We ran PBE on tetragonal PdRhFe<sub>2</sub> (space group P4/mmm) (remark: not the ground state) and found that its cell volume V (4 atoms) is 54.41 Å³ and its volume per atom is 13.60 Å³. We ran AM05 on rhombohedral In<sub>4</sub>ZnSb<sub>4</sub>S (space group R3m) and found that its cell volume V (hexagonal axes, 30 atoms) is 967.5 Å³. We ran r²SCAN+rVV10 on orthorhombic silicon monosulfide (space group Cmc2<sub>1</sub>) and found that its cell volume V (Z = 4) is 176.6 Å³. When α-zirconium monosilicide (space group Pnma) is calculated with SevenNet-l3i5 (machine-learned potential), the cell volume V (Z = 4) is 142.9 Å³. When trigonal AlGa<sub>7</sub>N<sub>5</sub>As<sub>3</sub> (space group P3m1) is calculated with HSE06, the cell volume V (Z = 1) is 240.6 Å³. We ran SevenNet-0 (machine-learned potential) on orthorhombic Sn<sub>2</sub>ScKO<sub>6</sub> (space group Pmm2) and found that its cell volume V (10 atoms) is 141.2 Å³. We ran r2SCAN on rhombohedral ZnRh<sub>3</sub>Ca<sub>2</sub> (space group R-3m) and found that its cell volume V (hexagonal axes) is 317.3 Å³ and its number of formula units Z is 3. When ZrTi2O6 (space group P42/mnm) is calculated with PBE, the cell volume V is 205.7 Å³ and the number of formula units Z is 2. When NaNbN2 (space group P63/mmc) is calculated with r²SCAN+rVV10, the cell volume V is 94.88 Å³ and the number of formula units Z is 2. We ran PET-OMAD-S (machine-learned potential) on tetragonal TaHfCN (space group P4/mmm) and found that its cell volume V (4 atoms) is 44.71 Å³. We ran r²SCAN+rVV10 on C12H17NO5S (space group P-1) and found that its cell volume V (72 atoms) is 625.7 Å³ and its volume per atom is 8.690 Å³. We ran r²SCAN+rVV10+SOC on orthorhombic MoTa<sub>5</sub> (space group Cmmm) and found that its cell volume V (12 atoms) is 209.1 Å³ and its volume per atom is 17.43 Å³. When Ga2TeS2 (space group Cc) is calculated with r²SCAN+rVV10, the cell volume V is 507.2 Å³ and the number of atoms in the cell is 20. We ran MACE-MPA-0+D3(BJ) (machine-learned potential) on monoclinic Ga<sub>5</sub>InP<sub>3</sub>As<sub>3</sub> (space group Pm) and found that its cell volume V (Z = 1) is 268.5 Å³. When B8O9S3 (space group P1) is calculated with PBE, the cell volume V (Z = 1) is 664.8 Å³. When La3Ni2O6 (space group I4/mmm) is calculated with SevenNet-0 (machine-learned potential), the cell volume V (Z = 2) is 309.2 Å³.